DFT results

AuIn₃, (100) thin film, about 10 Å thick, with Sn for the outermost In by HISS+SOC → theoretical electronic band gap 0.00 eV